Within DD-RSH-CAM, a neutral Pb antisite on the Cl site (PbCl) in RbPbSbCl6 (P312) (27-atom cell) is found to have a computed HOMO-LUMO energy gap ΔE_HL of 2.829 eV, a total spin moment m_s of the cell of 1 μ_B and a max. atomic spin moment m_s of 0.532 μ_B.